First-principles data

With r2SCAN meta-GGA, we obtain for rhombohedral Al$_{5}$PBi$_{2}$Sb$_{2}$ (space group R3m) (-0.8% equibiaxial strain in (0001)) a perpendicular strain ε$_{⊥}$ along the (0001) normal of 0.404 %.
Calculations on monoclinic Sn(SO$_{4}$)$_{2}$·2H$_{2}$O (space group P2$_{1}$/c) with r2SCAN and r2SCAN+rVV10 yield a max. polar LO freq. of 3105 1/cm.
Calculations on the Ca–vacancy complex (Ca$_{\mathrm{Al}}$–V$_{\mathrm{Al}}$) in wurtzite aluminum nitride (space group P6$_{3}$mc) with r2SCAN meta-GGA (remark: Ca_Al–v_Al(+1) can rearrange into a lower defect; the host may rearrange around Ca_Al–v_Al(+1); the host may rearrange around Ca_Al–v_Al(0); Ca_Al–v_Al can rearrange into a lower defect) yield an ε(0/+1) − E$_{v}$ of 0.90 eV.
Calculations on Lu on amorphous ZrO2 with r2SCAN with HSE06 band edges (remark: a learned potential made the glass; doubtful) yield a Schottky barrier to the valence band of 4.281 eV.